DFT results

| Compound | Space group | System | Theory | Result |
|---|---|---|---|---|
| Co4Ti3Mn | Im-3m | - | DFT-r2SCAN | frequency of the lowest Γ-point optical mode (negative values denote imaginary frequencies) 166.8 1/cm |
| Hf4CoNiAs2 | Pm | - | DFT-r2SCAN | stiffness coefficient c46 11.7 GPa |
| Na2GeIrO6 | P21/c | - | DFT-r2SCAN | net magnetization 0.00 μB/atom |
| TlCa2IrO6 (thallium calcium iridium oxide) | C2/m | - | DFT-r2SCAN | bulk modulus K 129 GPa |
| BaPdZrS3 (barium palladium zirconium sulfide) | P21/m | - | DFT-r2SCAN | stiffness coefficient c46 -1.2 GPa |
| La2Pt4SnSi3 (lanthanum platinum tin silicide) | C222 | gallium atom occupying a silicon lattice site (5-fold site), on 1 of 9 sublattice sites | DFT-PBEsol | density of states within about 0.4 eV of the Fermi energy 0.493 states/eV per atom |
| CaMn2P2 | I4/mmm | - | DFT-r2SCAN | m* of holes parallel to the (001) plane 1.9 m_e; hole eff. mass (c direction) 0.56 m_e |
| WMo2Pt intermetallic | Amm2 | - | DFT-r2SCAN | volume 15.5 Å³/atom |
| C18H12Dy2O14 | P-1 | (110) surface, top layer H (out of HO), then O (out of HO), a half-occupied layer of H, H (out of HO), O (out of HO) and 2 C | r2SCAN+rVV10 | surface energy σ 0.39 J/m2 |
| CoZn intermetallic | P4/mmm | - | DFT-r2SCAN | width of the hyperbolic frequency range 0.00 eV; average interband ε₂ between 800 and 2500 nm 47 |
| Y2Co2Zn | Immm | (100) surface, 4.0 Å film | DFT-r2SCAN | density of states within about 0.2 eV of the Fermi energy 0.840 states/eV per atom |
| CuGaI3Cl | P1 | - | r2SCAN+rVV10 | effective mass of electrons at an angle of 2° to [1−10] 0.57 m_e; effective mass of electrons at an angle of 4° to [110] 1.3 m_e; electron m* at 3° relative to the a–b plane normal 1.7 m_e |